With r2SCAN+rVV10, we obtain for monoclinic AgLiKBr$_3$ (space group #11) a m*$_h$,b of 1.2 m_0, a hole effective mass at 6° from the normal to the bc plane of 20 m_0 and a m$_h$ at 6° to [001] of 32 m_0.
With r2SCAN+rVV10, we obtain for monoclinic NdSe$_2$ (space group #14) an electron effective mass for density of states calculations of 0.38 m_0, an effective density of states at the conduction band edge at 300 K of 5.8e+18 per cm³, an energy of the next conduction band above the lowest one of 0.89 eV, a hole effective mass m$_h$* of 0.19 m_0, a valence-band density-of-states effective mass of 1.7 m_0 and a N$_v$ at 300 K of 5.5e+19 per cm³.
Calculations on tetragonal PtNi$_2$Ti$_2$ (space group #127) with r²SCAN yield a reflection dip wavelength λ$_{dip}$ of 630 nm and a reflectance at the dip minimum of 48 %.
Calculations on the (110) surface of ZrTiFe2 (space group P4/mmm) (6.4 Å film) with EAM (force field) yield a surface formation energy of 2.13 J m-2.
With r²SCAN, we obtain for WCo5Ga4 (space group P4/mmm) a logarithmic volume derivative of the magnetic moment of 3.03 and an incompressibility K of 179 GPa.
With r2SCAN+rVV10, we obtain for Fr2MgSe2 (space group Ibam) an energy above the convex hull of 0.0 meV/atom, a D$_{calc}$ of 5.48 g/cm^3 and an energy of formation including the spin-orbit interaction of -1.445 eV/atom.
Calculations on the $\mathrm{V_{Cd}}$ defect in tetragonal CdRb$_2$CsH$_5$ (space group #140) with HSE yield a transition level ε(2+/0) measured from the VBM of 1.70 eV, a transition level ε(2+/0) measured down from the CBM of 2.09 eV, a transition level ε(0/2−) measured from the VBM of 3.05 eV and a transition level ε(0/2−) measured down from the CBM of 0.74 eV.
Calculations on monoclinic NpNa$_2$K$_3$O$_6$ (space group #12) with r²SCAN yield a per-atom electron population of the occupied K(3p) states of 6.0, a barycentre of the filled part of the K 3p band referenced to the valence band edge E$_v$ of -12.22 eV, a per-atom electron population of the occupied Np(6d) states of 1.8, a barycentre of the filled part of the Np 6d band referenced to the valence band edge E$_v$ of -2.70 eV, a per-atom electron population of the occupied Np(5f) states of 3.5 and a barycentre of the filled part of the Np 5f band referenced to the valence band edge E$_v$ of -1.63 eV.
Calculations on the (0001) surface plane of rhombohedral Ga$_2$SrSb$_2$O$_7$ (space group #155) with r2SCAN+rVV10 (remark: may be polar) yield a surface formation energy of 1.87 J m-2.
Calculations on cubic AlCu$_2$Ir (space group #216) with LDA+SOC yield an average DOS within approximately ±0.2 eV of the Fermi level of 0.345 states/eV per atom and a mean Fermi speed of 6.905 10⁵ m/s.
With r²SCAN, we obtain for the (10-2) surface of MgCdZn2As4 (space group P21) a surface formation energy of 0.63 J m-2.
Calculations on rhombohedral MoMnF$_6$ (space group #148) with r2SCAN+SOC yield a spin magnetisation of 0.31 T.
Calculations on monoclinic NpLi$_3$Sb$_2$Se$_6$ (space group #12) with r²SCAN yield an energy above the convex hull of 16 meV/atom, an energy of cohesion of 3.50 eV/atom, a D$_{calc}$ of 5.66 g/cm^3 and an energy of formation including the spin-orbit interaction of -1.029 eV/atom.
Calculations on Ir (001) deposited on fluorite-type CdF$_2$ (110) with r2SCAN+rVV10 with HSE06 band edges yield an electron Schottky barrier of 1.05 eV.
With r²SCAN, we obtain for cubic RhF$_3$ (space group #227) a K$_0$ of 50 GPa.
Calculations on SrBiPuO6 (space group P-31c) with r2SCAN+U yield a V$_{zz}$ at the Sr nucleus of 2.18 ×10²¹ V/m², an asymmetry parameter of the electric field gradient at Sr of 0.00, a magnitude of the Sr quadrupole coupling constant of 16.1 MHz, a frequency of the uppermost Sr NQR line of 2.69 MHz, a V$_{zz}$ at the Bi nucleus of 3.16 ×10²¹ V/m² and an asymmetry parameter of the electric field gradient at Bi of 0.00.